Calculations on K<sub>2</sub>Au<sub>3</sub>Te<sub>3</sub> (space group Fdd2, No. 43) with r²SCAN yield a unit cell volume (Z = 8) of 2116 Å³ and a volume per atom of 33.07 Å³.

With HSEsol, we obtain for PtPdCuSn (space group I-4m2, No. 119) a unit cell volume of 119.9 Å³, a number of formula units Z of 2 and a volume per atom of 14.99 Å³.

With PBEsol, we obtain for CdMgSSe (space group Pmm2) a unit cell volume (4 atoms) of 103.9 Å³.

With r²SCAN, we obtain for Sr<sub>2</sub>Au<sub>3</sub>Zn<sub>4</sub>Sn (space group P-4m2, No. 115) a unit cell volume (Z = 1) of 216.6 Å³.

Calculations on kesterite Cu<sub>2</sub>ZnSnSe<sub>4</sub> with r²SCAN yield a unit cell volume (16 atoms) of 369.8 Å³.

With MACE-MPA-0 (machine-learned potential), we obtain for B<sub>4</sub>NPAs<sub>2</sub> (space group Pm, No. 6) a unit cell volume of 92.34 Å³ and a number of atoms in the cell of 8.

With r2SCAN+rVV10, we obtain for NiGeSe (space group Pca2<sub>1</sub>, No. 29) a unit cell volume of 192.7 Å³ and a number of formula units Z of 4.

With optB86b-vdW, we obtain for Li4PdBr2 (space group R-3m) a unit cell volume (hexagonal axes, 21 atoms) of 457.0 Å³.

Calculations on Ni<sub>6</sub>Zn<sub>2</sub>B (space group Fm-3m, No. 225) with PBEsol yield a unit cell volume of 380.9 Å³ and a number of formula units Z of 4.

Calculations on wurtzite-stannite Cu<sub>2</sub>HgSiS<sub>4</sub> with PBEsol yield a unit cell volume of 301.0 Å³ and a number of atoms in the cell of 16.

Calculations on hexagonal PtPb with r²SCAN yield a unit cell volume (Z = 2) of 89.40 Å³.

With rev-vdW-DF2, we obtain for AlTaSe4 (space group P-6m2) a unit cell volume (6 atoms) of 132.7 Å³ and a volume per atom of 22.11 Å³.

Calculations on PdAu<sub>4</sub> (space group Immm, No. 71) with EAM (force field) yield a unit cell volume of 165.2 Å³, a number of formula units Z of 2 and a volume per atom of 16.52 Å³.

With r2SCAN+rVV10, we obtain for AgGaTeSe (space group Cc, No. 9) a unit cell volume of 436.6 Å³ and a number of formula units Z of 4.

Calculations on Ge2Sc2Te5 (space group P-3m1) with rVV10 yield a unit cell volume (9 atoms) of 267.8 Å³ and a volume per atom of 29.76 Å³.

With MACE-MPA-0 (machine-learned potential), we obtain for Hf<sub>2</sub>ZrTaO<sub>8</sub> (space group Pmm2, No. 25) a unit cell volume of 134.8 Å³ and a number of atoms in the cell of 12.

Calculations on Ag<sub>3</sub>BiO<sub>4</sub> (space group P-43n, No. 218) with PBEsol yield a unit cell volume of 225.0 Å³ and a number of formula units Z of 2.

With r2SCAN-L, we obtain for Ag<sub>2</sub>CdGeTe<sub>4</sub> (space group I-42m, No. 121) a unit cell volume of 522.3 Å³ and a number of atoms in the cell of 16.

With GAM, we obtain for Hf<sub>2</sub>CB (space group P4/nmm, No. 129) a unit cell volume of 102.7 Å³ and a number of formula units Z of 2.

With r2SCAN+D3(BJ), we obtain for Mg<sub>2</sub>Al<sub>2</sub>Te<sub>4</sub>Se (space group P-3m1, No. 164) a unit cell volume (9 atoms) of 254.6 Å³ and a volume per atom of 28.29 Å³.

Calculations on Sn<sub>3</sub>SiS<sub>8</sub> (space group Pmmm, No. 47) with PBE yield a unit cell volume (12 atoms) of 274.2 Å³ and a volume per atom of 22.85 Å³.

With r²SCAN, we obtain for rhombohedral Cr<sub>2</sub>S<sub>3</sub> (space group R-3, No. 148) a unit cell volume (hexagonal axes, 30 atoms) of 516.6 Å³.

With rev-vdW-DF2, we obtain for Zr<sub>2</sub>N (space group I4<sub>1</sub>/amd, No. 141) a unit cell volume of 195.3 Å³ and a number of formula units Z of 4.

Calculations on Hf<sub>2</sub>Pt<sub>2</sub>GaBi (space group Pmn2<sub>1</sub>, No. 31) with r²SCAN yield a unit cell volume of 251.9 Å³ and a number of atoms in the cell of 12.